crystal, space group, functional, remark, magnetic moment per formula unit [μB]
WReSe4, "P-6m2, hexagonal", LAK, another spin order may be lower, 1.00